According to r2SCAN meta-GGA, BaBiSbO6 (P-31c) (absolute temperature 300 K) has a κ_lat of 4.9 W/m·K, a κL (isotopically pure) of 4.9 W/m·K, a lattice thermal conductivity at a crystallite size of 100 nm of 3.5 W/m·K, a lattice thermal diffusivity of 2.5 mm²/s, an isochoric heat capacity per unit volume of 1.94 MJ/(m³ K) and a heat-capacity-weighted anharmonic linewidth (% of frequency) of 1.2. According to r2SCAN+U, NaCrGe2O6 (C2/c) (at 300 K) has a κL,a of 3.9 W/m·K, a b-direction phonon thermal conductivity kph of 4.1 W/m·K and a κL,c of 5.8 W/m·K.